Within r2SCAN+rVV10 shifted to the HSE06 gap, Mg3Si4O12 in Cc, #9 is found to have a zero-frequency electronic refractive index of 1.54, an ε_inf of 2.37, a real part of the complex refractive index at 589 nm of 1.55, a static electronic birefringence of 0.032, a Δn(589 nm) of 0.034 and a νd of 84. Within r2SCAN, hexagonal delafossite CuScO2 (+1.5% [0001] uniaxial strain) is found to have an energy relative to the unstrained structure of 2.773 meV/atom and a σ_uniaxial (tensile > 0) of 4.771 GPa. Within HSE06, K6PbI8 in Fm-3m is found to have a calculated lowest direct bandgap of 4.33 eV, a calculated Eg (with SOC) of 3.45 eV and a calculated smallest direct gap including spin–orbit coupling (SOC) of 3.61 eV. Within rVV10, CrP4 (chromium tetraphosphide) in C2/c, #15 is found to have a μ_spin(Cr) of 0.54 Bohr magnetons. Within AMSET without the carriers' screening of phonons (r2SCAN's bands fitted to HSE06's, with spin-orbit coupling), SnGa4Sb2Se in I-42m, #121 is found to have a p-type carrier mobility at 600 K computed with AMSET of 116 cm2/V·s, a thermoelectric power from AMSET for 10¹⁹ holes/cm³ at 600 K of 349 μV K⁻¹, a μh (AMSET, 600 K, second-best axis) of 110 cm2/V·s, a Fröhlich scattering rate for holes in the pristine material at 600 K of 28.7 per ps, a polar optical phonon (POP) fraction of intrinsic hole scattering at 600 K of 83 % and a p-type conductivity at p = 10¹⁹ cm⁻³ and 600 K (AMSET) of 132 S/cm. Nb3Zr3N4 in R32, #155 was studied in PBEsol, where its heat of formation equals -1.4 eV/atom. Within r2SCAN, AuPdYLa in F-43m, #216 is found to have a Re εr at 633 nm wavelength of 1.7 and an imaginary relative permittivity (2nk) at 633 nm of 8.5. MnLi2SbSe4 in P2/m, #10 was studied in r2SCAN, where its avg. Bader vol. (Li) equals 4.0 Å^3, its avg. Bader vol. (Mn) equals 12.2 Å^3, its avg. Bader vol. (Sb) equals 19.9 Å^3 and its avg. Bader vol. (Se) equals 32.2 Å^3. Within r2SCAN with HSE06 band edges, the F_S defect in orthorhombic AIS (Wyckoff site 4a, (x, y, z) = (0.09, 0.13, 0.38), atomic chemical potentials minimizing the defect formation energy) (remark: further charges may be stable) is found to have a defect formation enthalpy with the Fermi energy at midgap of 0.74 eV. Within r2SCAN, V12Rh3Ir in Pmmm is found to have an absorption cross section per unit volume of a small sphere in water from 400 to 700 nm of 10 μm²/μm³ and an absorption cross section per unit volume of a small sphere in water from 700 to 1350 nm of 2.5 μm²/μm³. Within r2SCAN, SnGe2Si in I-42d is found to have a tin phonon band centre of 134 1/cm, a germanium phonon band centre of 182 1/cm and a silicon phonon band centre of 324 1/cm. Within r2SCAN, Mn2PuGdAs2O2 in P4mm, #99 is found to have a net magnetic moment μ of 0.2 μ_B/atom.